Computed values

Calculations on BaYCuCoO₅ (space group P4mm) with r²SCAN+U yield a r.m.s. amplitude of thermal vibration of Ba along the c-axis at T = 298 K of 0.097 Å, an rms vibrational amplitude of barium in a direction perpendicular to c at 298 K of 0.077 Å, a r.m.s. amplitude of thermal vibration of Y along the c-axis at T = 298 K of 0.077 Å, an rms vibrational amplitude of yttrium in a direction perpendicular to c at 298 K of 0.066 Å, a r.m.s. amplitude of thermal vibration of Cu along the c-axis at T = 298 K of 0.089 Å and an rms vibrational amplitude of copper in a direction perpendicular to c at 298 K of 0.058 Å.
With HSE06 + SOC, we obtain for negative charge carriers (e⁻) in Rb₂PtTe₂ (space group Immm) a thermopower at 900 K for a doping level of 1e+18 cm⁻³ of -687 uV/K, a thermopower at 900 K for a doping level of 1e+19 cm⁻³ of -489 uV/K, a thermopower at 900 K for a doping level of 1e+20 cm⁻³ of -291 uV/K and a thermopower at 900 K for a doping level of 1e+21 cm⁻³ of -101 uV/K.
With r²SCAN+rVV10, we obtain for a film of Ti₆Ge₅(010) (Ibam) on WP₂(010) (Cmc2₁) an ideal work of separation of 2.64 J/m², a shortest interatomic distance across the interface of 2.20 Å and a contact potential of -1.15 eV.
Calculations on PbZnSe2 (space group Cm) with PBEsol yield a low-frequency dielectric constant of 13.8.